DFT (LDA) predicts that ZnMgSe2 (space group R-3m) has a unit cell volume (hexagonal axes) of 229.4 Å³ and a number of formula units Z of 3.
DFT-PBEsol gives In3LiP2Te2 (space group P-4m2) a volume of the unit cell of 228.0 Å³, a number of formula units Z of 1 and a volume per atom of 28.50 Å³.
DFT-r2SCAN predicts that bct Sn (space group I4/mmm) has a unit cell volume of 54.46 Å³ and a number of atoms in the cell of 2.
PET-OMat-S (machine-learned potential) gives SnHgZn4S6 (space group P-3m1) a conventional cell volume of 226.9 Å³, a number of formula units Z of 1 and a volume per atom of 18.90 Å³.
PET-OMat-S+D3(BJ) (machine-learned potential) predicts that Mg2HgZnS4 (space group I-42m) has a conventional cell volume of 357.2 Å³ and a number of atoms in the cell of 16.
PET-OMat-S (machine-learned potential) predicts that AlZnPt5Pd (space group I2_12_12_1) has a unit-cell volume (Z = 4) of 481.6 Å³.
DFT (LDA) gives AlInSe2 (space group Pnma) a unit cell volume of 402.4 Å³ and a number of formula units Z of 4.
DFT-r2SCAN gives Y3LuZn2In2 (space group I4mm) a unit cell volume (Z = 2) of 384.4 Å³.
DFT-HSE06 gives AlZn2AgSe4 (space group I-42m) a conventional cell volume of 383.2 Å³, a number of atoms in the cell of 16 and a volume per atom of 23.95 Å³.
PET-OMat-S (machine-learned potential) predicts that WBi6O12 (space group R-3) has a cell volume V (hexagonal axes, 57 atoms) of 899.2 Å³.
r2SCAN+U+rVV10 gives WMoCl6 (space group R32) a unit cell volume (hexagonal axes, 48 atoms) of 1173 Å³ and a volume per atom of 24.44 Å³.
SevenNet-l3i5 (machine-learned potential) gives TaGaSr2O6 (space group P4/mcc) a unit-cell volume (20 atoms) of 255.2 Å³ and a volume per atom of 12.76 Å³.
DFT-r2SCAN gives CoRu5Ta4 (space group C2/m) a volume of the unit cell of 300.2 Å³, a number of formula units Z of 2 and a volume per atom of 15.01 Å³.
DFT-PBEsol predicts that TiHfGe4 (space group Amm2) has a cell volume (12 atoms) of 198.9 Å³ and a volume per atom of 16.57 Å³.
r2SCAN+rVV10 predicts that BeNaSb (space group P6_3/mmc) has a volume of the conventional unit cell (Z = 2) of 136.4 Å³.
DFT-r2SCAN gives RhNi2Co5 (space group Pmmn) a cell volume of 177.8 Å³ and a number of formula units Z of 2.